Q: What does r2SCAN+SOC give for YFeRuGe2 in I-4m2?
A: The orbital moments (spins along [1 0 −0.01], Fe) is 0.071 μB.